DFT results

crystal	space group	system	method	electronic heat capacity coefficient γ [mJ/(mol K²)]	experiment
AlB2-type CrB2	P6/mmm	+3% biaxial strain in the (0001) plane, other dimensions held	PBEsol+DMFT	15.552	unstrained CrB2 (P6/mmm): Sommerfeld coefficient = 13.59 mJ/(mol K²)
NbCo3	Fmmm	-	PBEsol+DMFT	32.704	-
LaNiAu2	Cmcm	(110) surface, 11.5 Å film	PBEsol+DMFT	10.344	-
TiMo2SnS8	P2/m	-	PBEsol+DMFT	32.42	-
Rh2ZnNiBi8	I4/mmm, tetragonal	-	PBEsol+DMFT	12.77	-
SrCoNiP2	F222, orthorhombic	F222 atomic arrangement	PBEsol+DMFT	11.735	-
PdSn3P4	Amm2, orthorhombic	-	PBEsol+DMFT	4.768	-
V6ON5	I4/mmm, tetragonal	-	PBEsol+DMFT	35.47	-
CoV	P4/mmm, tetragonal	-	PBEsol+DMFT	7.244	-
Ti2TaFe	I4/mmm, tetragonal	-	PBEsol+DMFT	17.600	-
Y2TaNbSi2	P-4m2, tetragonal	-	PBEsol+DMFT	23.802	-
Pd2AuSn4	C2/m, monoclinic	-	PBEsol+DMFT	5.439	-
Ni3GeS4	Fmm2, orthorhombic	-	PBEsol+DMFT	23.032	-
Rh2In3	P-3m1	(0001) surface, 5.5 Å film	PBEsol+DMFT	5.160	-
Nb4MoCo3	P4/mmm, tetragonal	-	PBEsol+DMFT	31.520	-
VZr3Se5Te3	P3m1, trigonal	in the VPt3Se5Te3 lattice	PBEsol+DMFT	74.41	-
Rh4Ni3	Cm	-	PBEsol+DMFT	50.799	-
FeMn2Ni	P2/m, monoclinic	-	PBEsol+DMFT	44.84	-
Zr3Co2Cu	P4/mmm	-	PBEsol+DMFT	16.854	-
Sc3Pd2	P4/mbm, tetragonal	(100) surface, slab thickness = 10.9 Å	PBEsol+DMFT	12.535	-
MoNi3	P63/mmc	-	PBEsol+DMFT	12.952	-
CV2	P-3m1, trigonal	-	PBEsol+DMFT	3.123	VC0.5 (alloy, orthorhombic, Pbcn): Sommerfeld coefficient = 2.27 mJ/(mol K²)
Ni2AuIn4	-	(10-11) slab, thickness ≈ 7 Å, indices referred to the ordered cell, Sn substituted for the outermost In	PBEsol+DMFT	9.863	-
CoZn6Pd	P4/mmm	at 10 GPa	PBEsol+DMFT	10.976	-